Calculated properties

MgInGaS4 (I-4) by DFT (r2SCAN) -> root-mean-square displacement of magnesium along the c axis at 298 K 0.124 Å, √⟨u_⊥c²⟩ of Mg at 298 K 0.110 Å, root-mean-square displacement of indium along the c axis at 298 K 0.098 Å, √⟨u_⊥c²⟩ of In at 298 K 0.115 Å, root-mean-square displacement of gallium along the c axis at 298 K 0.102 Å, √⟨u_⊥c²⟩ of Ga at 298 K 0.100 Å
InSbO4 (P21/c) by DFT (r2SCAN) -> rms displacement of O along the a axis at 298 K 0.077 Å, rms displacement u_rms of O along [010] at T = 298 K 0.083 Å, root-mean-square displacement of oxygen along the c axis at 298 K 0.078 Å
AgCd2AlSe4 (I-42m) by r²SCAN+rVV10 -> root-mean-square displacement of selenium along the c axis at 298 K 0.131 Å, √⟨u_⊥c²⟩ of Se at 298 K 0.124 Å
Ba2Ag(BO3)2 (C2/m) by DFT (r2SCAN) -> rms displacement of B along the a axis at 298 K 0.112 Å, rms displacement u_rms of B along [010] at T = 298 K 0.078 Å, root-mean-square displacement of boron along the c axis at 298 K 0.093 Å, rms displacement of O along the a axis at 298 K 0.127 Å, rms displacement u_rms of O along [010] at T = 298 K 0.093 Å, root-mean-square displacement of oxygen along the c axis at 298 K 0.120 Å
PdInF6 (P-1) by DFT (r2SCAN) -> rms displacement of Pd along the a axis at 298 K 0.091 Å, rms displacement u_rms of Pd along [010] at T = 298 K 0.092 Å, root-mean-square displacement of palladium along the c axis at 298 K 0.088 Å, rms displacement of In along the a axis at 298 K 0.098 Å, rms displacement u_rms of In along [010] at T = 298 K 0.101 Å, root-mean-square displacement of indium along the c axis at 298 K 0.095 Å
NaHF2 (R-3m) by DFT (r2SCAN) -> root-mean-square displacement of sodium along the c axis at 298 K 0.146 Å, √⟨u_⊥c²⟩ of Na at 298 K 0.143 Å, root-mean-square displacement of hydrogen along the c axis at 298 K 0.161 Å, √⟨u_⊥c²⟩ of H at 298 K 0.173 Å, root-mean-square displacement of fluorine along the c axis at 298 K 0.123 Å, √⟨u_⊥c²⟩ of F at 298 K 0.165 Å
La2Pd2O5 (P42/m) by DFT (r2SCAN) -> root-mean-square displacement of lanthanum along the c axis at 298 K 0.070 Å, √⟨u_⊥c²⟩ of La at 298 K 0.070 Å, root-mean-square displacement of palladium along the c axis at 298 K 0.059 Å, √⟨u_⊥c²⟩ of Pd at 298 K 0.065 Å, root-mean-square displacement of oxygen along the c axis at 298 K 0.073 Å, √⟨u_⊥c²⟩ of O at 298 K 0.080 Å
ZnGaON (Pca21) by DFT (r2SCAN) -> rms displacement of O along the a axis at 298 K 0.074 Å, rms displacement u_rms of O along [010] at T = 298 K 0.070 Å, root-mean-square displacement of oxygen along the c axis at 298 K 0.078 Å, rms displacement of N along the a axis at 298 K 0.067 Å, rms displacement u_rms of N along [010] at T = 298 K 0.071 Å, root-mean-square displacement of nitrogen along the c axis at 298 K 0.066 Å
Sr2PbZrO6 (P21/c) by DFT (r2SCAN) -> rms displacement of Sr along the a axis at 298 K 0.086 Å, rms displacement u_rms of Sr along [010] at T = 298 K 0.087 Å, root-mean-square displacement of strontium along the c axis at 298 K 0.087 Å, rms displacement of Pb along the a axis at 298 K 0.058 Å, rms displacement u_rms of Pb along [010] at T = 298 K 0.057 Å, root-mean-square displacement of lead along the c axis at 298 K 0.057 Å
Na4(AsO4)(OH) (Pnma) by DFT (r2SCAN) -> rms displacement of As along the a axis at 298 K 0.095 Å, rms displacement u_rms of As along [010] at T = 298 K 0.080 Å, root-mean-square displacement of arsenic along the c axis at 298 K 0.083 Å, rms displacement of O along the a axis at 298 K 0.122 Å, rms displacement u_rms of O along [010] at T = 298 K 0.116 Å, root-mean-square displacement of oxygen along the c axis at 298 K 0.120 Å
MgPd3O6 (Cmmm) by DFT (r2SCAN) -> rms displacement of Mg along the a axis at 298 K 0.122 Å, rms displacement u_rms of Mg along [010] at T = 298 K 0.086 Å, root-mean-square displacement of magnesium along the c axis at 298 K 0.072 Å, rms displacement of Pd along the a axis at 298 K 0.051 Å, rms displacement u_rms of Pd along [010] at T = 298 K 0.054 Å, root-mean-square displacement of palladium along the c axis at 298 K 0.058 Å
Y2Mo4O15 (P21/c) by DFT (r2SCAN) -> rms displacement of O along the a axis at 298 K 0.120 Å, rms displacement u_rms of O along [010] at T = 298 K 0.130 Å, root-mean-square displacement of oxygen along the c axis at 298 K 0.131 Å
LiNbO3-type ZnTiO3 (R3c) by DFT (r2SCAN) -> root-mean-square displacement of zinc along the c axis at 298 K 0.093 Å, √⟨u_⊥c²⟩ of Zn at 298 K 0.077 Å, root-mean-square displacement of titanium along the c axis at 298 K 0.062 Å, √⟨u_⊥c²⟩ of Ti at 298 K 0.064 Å, root-mean-square displacement of oxygen along the c axis at 298 K 0.080 Å, √⟨u_⊥c²⟩ of O at 298 K 0.074 Å
MgV2O6 (C2/m) by DFT (r2SCAN) -> rms displacement of O along the a axis at 298 K 0.120 Å, rms displacement u_rms of O along [010] at T = 298 K 0.100 Å, root-mean-square displacement of oxygen along the c axis at 298 K 0.098 Å
Ba3In(BO3)3 (R-3) by DFT (r2SCAN) -> root-mean-square displacement of oxygen along the c axis at 298 K 0.088 Å, √⟨u_⊥c²⟩ of O at 298 K 0.098 Å
CaV2O(PO4)2 (Pnma) by r²SCAN+U -> rms displacement of Ca along the a axis at 298 K 0.085 Å, rms displacement u_rms of Ca along [010] at T = 298 K 0.079 Å, root-mean-square displacement of calcium along the c axis at 298 K 0.122 Å, rms displacement of V along the a axis at 298 K 0.064 Å, rms displacement u_rms of V along [010] at T = 298 K 0.062 Å, root-mean-square displacement of vanadium along the c axis at 298 K 0.073 Å
MgSn(BO3)2 (R-3) by DFT (r2SCAN) -> root-mean-square displacement of oxygen along the c axis at 298 K 0.081 Å, √⟨u_⊥c²⟩ of O at 298 K 0.065 Å
K2LiAlH6 (R-3m) by DFT (r2SCAN) -> root-mean-square displacement of hydrogen along the c axis at 298 K 0.163 Å, √⟨u_⊥c²⟩ of H at 298 K 0.164 Å
Sr2Pd3O8 (R-3m) by DFT (r2SCAN) -> root-mean-square displacement of strontium along the c axis at 298 K 0.085 Å, √⟨u_⊥c²⟩ of Sr at 298 K 0.080 Å, root-mean-square displacement of palladium along the c axis at 298 K 0.077 Å, √⟨u_⊥c²⟩ of Pd at 298 K 0.061 Å, root-mean-square displacement of oxygen along the c axis at 298 K 0.091 Å, √⟨u_⊥c²⟩ of O at 298 K 0.081 Å
ZnCrTiS4 (Imma) by DFT (r2SCAN) -> rms displacement of Zn along the a axis at 298 K 0.097 Å, rms displacement u_rms of Zn along [010] at T = 298 K 0.093 Å, root-mean-square displacement of zinc along the c axis at 298 K 0.096 Å, rms displacement of Cr along the a axis at 298 K 0.082 Å, rms displacement u_rms of Cr along [010] at T = 298 K 0.078 Å, root-mean-square displacement of chromium along the c axis at 298 K 0.084 Å
Li3Gd(BO3)2 (P21/c) by DFT (r2SCAN) -> rms displacement of Li along the a axis at 298 K 0.107 Å, rms displacement u_rms of Li along [010] at T = 298 K 0.107 Å, root-mean-square displacement of lithium along the c axis at 298 K 0.110 Å, rms displacement of Gd along the a axis at 298 K 0.068 Å, rms displacement u_rms of Gd along [010] at T = 298 K 0.077 Å, root-mean-square displacement of gadolinium along the c axis at 298 K 0.065 Å
Na3La9O3(BO3)8 (P-62m) by DFT (r2SCAN) -> root-mean-square displacement of sodium along the c axis at 298 K 0.154 Å, √⟨u_⊥c²⟩ of Na at 298 K 0.111 Å, root-mean-square displacement of lanthanum along the c axis at 298 K 0.071 Å, √⟨u_⊥c²⟩ of La at 298 K 0.069 Å, root-mean-square displacement of boron along the c axis at 298 K 0.083 Å, √⟨u_⊥c²⟩ of B at 298 K 0.073 Å
CaAl2SiO6 (Cc) by DFT (r2SCAN) -> rms displacement of Si along the a axis at 298 K 0.055 Å, rms displacement u_rms of Si along [010] at T = 298 K 0.058 Å, root-mean-square displacement of silicon along the c axis at 298 K 0.057 Å, rms displacement of O along the a axis at 298 K 0.072 Å, rms displacement u_rms of O along [010] at T = 298 K 0.073 Å, root-mean-square displacement of oxygen along the c axis at 298 K 0.072 Å
BaCaS2 (R-3m) by r²SCAN+rVV10 -> root-mean-square displacement of barium along the c axis at 298 K 0.096 Å, √⟨u_⊥c²⟩ of Ba at 298 K 0.093 Å, root-mean-square displacement of calcium along the c axis at 298 K 0.092 Å, √⟨u_⊥c²⟩ of Ca at 298 K 0.099 Å, root-mean-square displacement of sulfur along the c axis at 298 K 0.095 Å, √⟨u_⊥c²⟩ of S at 298 K 0.096 Å